First-principles data

With r2SCAN, we obtain for HfCr4Al (F-43m, no. 216) a Curie Weiss temperature of -3070 K.
With r2SCAN+U, we obtain for CoV3O8 (P1, no. 1) a Curie Weiss temperature of -19 K.
With r2SCAN, we obtain for Cu2(PO4)F (C2/c) a Curie Weiss temperature of -60 K.
Calculations on Rh2NiGe (Fmmm) with r2SCAN yield a Curie Weiss temperature of 169 K.
Calculations on Pt3AuO6 (Cmmm, no. 65) with r2SCAN yield a Curie Weiss temperature of 70 K.
With r2SCAN+rVV10, we obtain for ReSe2Cl12 (Fdd2, no. 43) a Curie Weiss temperature of -8.0 K.
Calculations on rhombohedral CoZrF6 (R-3, no. 148) with r2SCAN+U yield a Curie Weiss temperature of -4.5 K.
With r2SCAN+U+rVV10, we obtain for NiCo2O6 (C2/m, no. 12) a Curie Weiss temperature of -59 K.
Calculations on SrCrTeO6 (P312) with r2SCAN yield a Curie Weiss temperature of -22 K.